Simulation summary

We ran DFT-r2SCAN on hexagonal Cs3B6H12Se4Br (#186) and found that its powder d_eff is 0.49 pm/V, its largest second-harmonic generation d coefficient for all-parallel polarisations is 1.18 pm/V and its Miller coefficient is 0.054 pm/V.
When tetragonal V2Ni9Cu (#123) is calculated with DFT-r2SCAN, the Vzz at the V nucleus is 0.27 ×10²¹ V/m², the (Vxx − Vyy)/Vzz at the V site is 0.00, the magnitude of the V quadrupole coupling constant is 0.336 MHz, the position of the highest-frequency peak in the vanadium NQR spectrum is 0.072 MHz, the Vzz at the Cu nucleus is 0.40 ×10²¹ V/m² and the (Vxx − Vyy)/Vzz at the Cu site is 0.00.
When monoclinic Sr2Ca7(O2)(OH)16 (#12) is calculated with DFT-HSE06, the theoretical minimum direct band gap is 4.90 eV and the theoretical electronic band gap Eg with SOC included is 4.90 eV.
When the CuScS2(11-20) [P3m1]/CuAlS2(110) [I-42d] interface is calculated with r²SCAN+rVV10, the ideal work of separation (W_sep) is 0.614 J/m2, the shortest film–substrate distance is 2.24 Å and the interface dipole Δ is -0.637 eV.
When Pb3(PO4)2 (R-3m) is measured, the bulk modulus is 43.93 GPa (trigonal high-pressure phase, 298 K, fit to data at 1.8-6 GPa, extrapolated to zero pressure, compression). When Pb3(PO4)2 (C2/c) is measured, the density is 7.45 g/cm³. We ran r²SCAN+rVV10 on beta-Pb3(PO4)2 (R-3m) and found that its elastic shear modulus is 14.9 GPa, its Young's modulus is 42.3 GPa, its ν is 0.42, its crystal density is 7.78 g/cc, its hydrostatic bulk modulus is 83.2 GPa and its A^U is 11.
We ran r²SCAN+U on monoclinic Ca3LaMn4O12 (#6) and found that its elastic shear modulus is 89.9 GPa, its Young's modulus is 232 GPa, its ν is 0.29, its crystal density is 5.15 g/cc, its hydrostatic bulk modulus is 183 GPa and its A^U is 0.18.
When triclinic C12H32N2O20P4Sn6 (#2) is calculated with r²SCAN+rVV10, the Vzz at the N nucleus is -2.40 ×10²¹ V/m², the (Vxx − Vyy)/Vzz at the N site is 0.53, the magnitude of the N quadrupole coupling constant is 1.19 MHz and the position of the highest-frequency peak in the nitrogen NQR spectrum is 1.05 MHz.
When trigonal Ra3SeS2 (#164) is calculated with r²SCAN+rVV10, the theoretical SOC-corrected minimum direct gap is 2.42 eV.
We ran DFT-r2SCAN on TiSi(111)/Si(001) contact with Ga dopant atoms on interfacial Si sites (0.56×10¹⁴ cm⁻²) (remark: the reference site may not be converged; an idealized interface; this method failed its lab check) and found that its segregation energy from bulk Si is -0.88 eV and its E(solute at interface) − E(solute in bulk TiSi) is -0.70 eV.
We ran DFT-r2SCAN on Rh4Ge3Si (Pm) and found that its elastic stiffness constant C11 is 359 GPa, its elastic stiffness constant C12 is 138 GPa, its elastic stiffness constant C13 is 138 GPa, its elastic stiffness constant C22 is 168 GPa, its elastic stiffness constant C23 is 167 GPa and its elastic stiffness constant C33 is 293 GPa.
When tetragonal GdMo2Al4 (#139) is calculated with DFT-r2SCAN, the mean Bader effective charge QB of Gd is 1.33 e, the mean Bader effective charge QB of Mo is -0.83 e and the mean Bader effective charge QB of Al is 0.08 e.
When tetragonal CsKSe (#131) is calculated with DFT-PBEsol, the C13 is 9.57 GPa, the C33 is 25.73 GPa, the C44 is 3.32 GPa, the Poisson's ratio (Voigt–Reuss–Hill average) is 0.347, the polycrystalline longitudinal elastic wave velocity vl is 2.612 km/s and the transverse wave speed cT in a polycrystalline solid is 1.263 km/s.
We ran DFT-r2SCAN on monoclinic NaZr4Te2Se6 (#12) and found that its bulk modulus K is 24 GPa.
We ran DFT-PBEsol on rhombohedral CdMoF6 (#148) and found that its average volume per atom is 15.4 Å3/atom.
We ran PET-OMAD-S (machine-learned potential) on Pb3CdSnTe5 (R3m) and found that its average volume per atom is 31.6 Å3/atom.
We ran r²SCAN+U shifted to the HSE06 gap on monoclinic Sr4TiMo3O12 (#10) and found that its theoretical onset energy in excess of the band gap Eg is 0.19 eV, its E_onset (direct absorption, α = 10/μm) is 1.38 eV and its ideal solar cell efficiency for a 0.5 μm thick absorber with direct absorption only is 27.0 %.